Formula	Symmetry	System	Functional	Result	measured
PbB26O40	C2	-	HSE	cell volume per atom 12.5 Å3/atom	-
L12 TiPd3	Pm-3m	+1.6% strain along [001], no Poisson relaxation	GGA-PBEsol	basal-plane ρe-ph at 300 K 13.18 μΩ·cm; phonon-limited electrical resistivity ρc at 300 K 12.11 μΩ·cm; λe-ph 0.071; conduction-electron mean free path at 300 K 40.98 nm	-
PdV2S6	C2/m	-	r2SCAN+rVV10	ΔHf -0.75 eV/atom	-
Li2CaSiO4	I-42m	-	r²SCAN	ρ 2.97 g/cc; cohesive energy Ec 5.57 eV/atom	-
Tl2Au2P2Se6	C2/m	-	r2SCAN+rVV10	ΔHf -0.25 eV/atom	-
U2PS	R-3m	-	r2SCAN+rVV10	ΔHf -1.53 eV/atom	-
VTiSi4	F222	-	GGA-PBEsol	ρ 4.466 g/cc; average distance from each atom to its closest neighbor 2.484 Å; a 4.650 Å; lattice parameter b 8.039 Å; c lattice constant 8.400 Å; average nearest-neighbor distance at the 10-coordinate V site 2.611 Å	-
RbCuZnI6	P2	-	r2SCAN+rVV10	calculated Kane energy at the minimum direct band gap 2.62 eV	-
Rb2CuAuCl6	I4/mmm	-	HSEsol	cell volume per atom 26.5 Å3/atom	-
VF2	P21212	-	r2SCAN+U	maximal altermagnetic spin-splitting energy 0.05 eV; mean altermagnetic band splitting 0.009 eV; E(lowest non-altermagnetic order) − E(lowest altermagnetic order) 0.0 meV per magnetic atom	-
double perovskite Ba2ZnMoO6	-	-	r²SCAN	ΔHf -2.59 eV/atom	-
NaMnCl3	R-3	-	GGA-PBE	ΔHf -1.40 eV/atom	formation enthalpy -214.5 kcal/mol (298 K, solution calorimetry)
RbAsF6	R-3	-	r²SCAN	ε∞ 2.02	-
matlockite-type BaClF	P4/nmm	-	r2SCAN+rVV10	ρ 4.63 g/cc; energy above the convex hull of competing phases -59 meV/atom; cohesive energy Ec 5.18 eV/atom	density 4.51 g/cm³ (tetragonal, 291 K)
Zr2WSn	F-43m	-	r²SCAN	ρ 10.22 g/cc; energy above the convex hull of competing phases 514 meV/atom; cohesive energy Ec 5.59 eV/atom	-
Sc2IrPt3Ga2	Pn-3m	-	GGA-PBE	calculated band gap 0.00 eV	-